Computed values

## hexagonal Sn4Th5 (P63/mcm, hexagonal)
DFT-r2SCAN results
mean Bader charge (Th): 1.16 e
mean Bader charge (Sn): -1.45 e

## tetragonal Mg2CaH6 (P4/mmm, tetragonal), +0.8% (110) biaxial strain
DFT-HSE06 results
calculated band gap: 3.5 eV

## orthorhombic CaB2S4 (Pbcn, orthorhombic)
DFT-r2SCAN results
mean on site force constant (Ca): 50 N/m
mean on site force constant (B): 315 N/m
mean on site force constant (S): 207 N/m

## Ta0.47Ti0.35La0.18O2.15 glass
r2SCAN+rVV10 results
remark: a learned potential made the glass
density: 6.359 g/cm³
Young's modulus: 89.128 GPa
mean coordination of the cations: 5.979
mean bond length: 2.087 Å
formation energy: -3.272 eV/atom

## RaAcS2 (Fd-3m)
DFT-r2SCAN results
density: 6.77 g/cm³
energy above competing phases: 18 meV/atom
cohesive energy: 4.99 eV/atom
states at Fermi level: 0.35 per eV per atom

## monoclinic CoMo (014) surface (P21/m, monoclinic)
DFT-r2SCAN results
surface energy: 2.6 J/m2

## hexagonal AlPdNiZr (P63mc, hexagonal)
DFT-r2SCAN results
wavelength (dip in reflectance): 660 nm
reflectance (dip in reflectance): 39 %

## trigonal Sc2CF2 (P-3m1, trigonal), temperature: 600 K
r2SCAN+rVV10 results
frequency below which heat is carried in 100 nm grains (50%): 140 cm-1
frequency below which heat is carried in 100 nm grains (90%): 365 cm-1

## Y2MgCu2 (P4/mbm)
DFT-r2SCAN results
interband ε2 (0.5 eV): 81
interband ε2 (0.75 eV): 50
interband ε2 (1 eV): 35
interband ε2 (1.25 eV): 25
interband ε2 (1.5 eV): 15
interband ε2 (2 eV): 12

## tetragonal Zn2ZrY (P4/mmm, tetragonal)
DFT-r2SCAN results
volume: 20 Å³/atom

## tetragonal CsBrF (I4/mmm, tetragonal)
r2SCAN+rVV10 results
rms displacement along one axis at 0 K (Cs): 0.049 Å
rms displacement along one axis at 0 K (Br): 0.054 Å
rms displacement along one axis at 0 K (F): 0.078 Å

## orthorhombic CuMn3 (Pmmn, orthorhombic), uniaxial [001] strain of -2.25%, laterally clamped
PBEsol+DMFT results
largest lasting moment of a d shell in the paramagnet: 0.754 μB
largest instantaneous moment of a d shell: 2.197 μB
mass enhancement of the quasiparticles: 1.820